r2SCAN+rVV10 predicts that HfZrSnS6 (space group No. 148) has a conventional cell volume (hexagonal axes, 54 atoms) of 1237 Å³ and a volume per atom of 22.91 Å³. SevenNet-0 (machine-learned potential) predicts that MgPtO2 (space group No. 166) has a volume of the conventional unit cell (hexagonal axes) of 140.7 Å³ and a number of atoms in the cell of 12. MACE-MPA-0 (machine-learned potential) predicts that Sc3C2 (space group No. 166) has a unit-cell volume (hexagonal axes, Z = 3) of 249.1 Å³. r²SCAN predicts that Pd2S3 (space group No. 148) has a conventional cell volume (hexagonal axes, Z = 6) of 556.1 Å³. PET-OMat-S (machine-learned potential) predicts that TaW3C2 (space group No. 194) has a unit cell volume of 156.1 Å³ and a number of formula units Z of 2. GGA-PBEsol predicts that CdNi2Ga (space group P4/mmm) has a unit cell volume of 52.58 Å³ and a number of atoms in the cell of 4. r²SCAN predicts that Ba2Rh5Sn4 (space group Fmmm) has a unit cell volume (Z = 4) of 1012 Å³. r²SCAN gives Ti5Co2ZnIn2 (space group No. 127) a cell volume V (Z = 2) of 324.4 Å³. r²SCAN predicts that CsAgH2 (space group No. 167) has a volume of the unit cell (hexagonal axes) of 1704 Å³ and a number of formula units Z of 18. r²SCAN predicts that Hf2Al (space group No. 140) has a cell volume V of 243.0 Å³, a number of formula units Z of 4 and a volume per atom of 20.25 Å³. r²SCAN predicts that Na3U2VS6 (space group No. 12) has a unit-cell volume (Z = 2) of 529.4 Å³. r2SCAN+D3(BJ)-ATM predicts that Hg2Be3S3Te2 (space group No. 160) has a volume of the conventional unit cell (hexagonal axes, Z = 3) of 649.3 Å³ and a volume per atom of 21.64 Å³. GGA-PBEsol gives TaNbZn4Tl2 (space group No. 123) a unit cell volume of 268.0 Å³ and a number of formula units Z of 2. rVV10 predicts that TlCrO2Cl2 (space group No. 25) has a cell volume (6 atoms) of 111.7 Å³. r2SCAN+rVV10 gives RbBe2F5 (space group No. 157) a volume of the unit cell (8 atoms) of 103.7 Å³ and a volume per atom of 12.96 Å³. PET-MAD-S 1.6 (machine-learned potential) predicts that TlYGe2N4 (space group I-4) has a unit cell volume (16 atoms) of 228.1 Å³.